Calculated properties

- SrIr2Si2 [P4/nmm]: r2SCAN interband ε2 (3 eV) 11, interband ε2 (5 eV) 5.3
- antimony(III) sulfide (Sb$_{2}$S$_{3}$) [P$\bar{1}$]: r2SCAN+rVV10 bulk over shear modulus 1.94, longitudinal sound speed 2.51 km/s, transverse sound speed 1.39 km/s, mean sound speed 1.55 km/s, Debye temperature 152 K, minimum lattice thermal conductivity 0.32 W/(m K); vs lab value: Sb2S3 (orthorhombic, Pnma): Debye temperature = 310 K